crystal	symmetry	case	theory	remark	result
chalcopyrite AgGaSe2	I-42d	Se vacancy	r2SCAN with HSE06 band edges	-	zero-phonon line energy E_ZPL for capture of a hole by the defect with charge -1 0.98 eV; lattice relaxation energy for hole capture by the -1 charge state 0.08 eV; photoluminescence peak energy for radiative recombination of a valence-band hole with the defect in charge state -1 0.90 eV; emission FWHM at 300 K for hole capture in charge state -1 0.15 eV
beta-ZnP2	P21/c	Zn vacancy, site 4e at 0.08 0.25 0.39	HSE06	further charges may be stable	zero-phonon line energy E_ZPL for capture of a hole by the defect with charge -2 1.01 eV; lattice relaxation energy for hole capture by the -2 charge state 0.11 eV; average phonon energy for hole capture in charge state -2 32 meV; lower bound on the Huang–Rhys factor S for hole capture in charge state -2 3.3; classical NMP hole-capture barrier (initial charge state -2) 1.92 eV; photoluminescence peak energy for radiative recombination of a valence-band hole with the defect in charge state -2 0.91 eV
SrCaZnP2	No. 36	point defect Cr_{Zn}	r2SCAN with HSE06 band edges	-	zero-phonon line energy E_ZPL for capture of a hole by the defect with charge -1 0.70 eV; lattice relaxation energy for hole capture by the -1 charge state 0.29 eV; average phonon energy for hole capture in charge state -1 28 meV; lower bound on the Huang–Rhys factor S for hole capture in charge state -1 10.3; classical NMP hole-capture barrier (initial charge state -1) 0.14 eV; photoluminescence peak energy for radiative recombination of a valence-band hole with the defect in charge state -1 0.41 eV
strontium thiocyanate (Sr(SCN)2)	No. 15	point defect S_{i}	r2SCAN with HSE06 band edges	-	zero-phonon line energy E_ZPL for capture of a hole by the defect with charge -1 3.24 eV; lattice relaxation energy for hole capture by the -1 charge state 1.60 eV; average phonon energy for hole capture in charge state -1 41 meV; lower bound on the Huang–Rhys factor S for hole capture in charge state -1 39.2; classical NMP hole-capture barrier (initial charge state -1) 0.42 eV; photoluminescence peak energy for radiative recombination of a valence-band hole with the defect in charge state -1 1.64 eV